First-principles data

r2SCAN meta-GGA gives C1 Hf4 N1 (space group I4_1md) a computed band gap of 0.00 eV.